hexagonal La<sub>2</sub>O<sub>2</sub>S by DFT-PBEsol (remark: without LO-TO splitting) -> highest-frequency Γ mode without LO–TO splitting 404 cm-1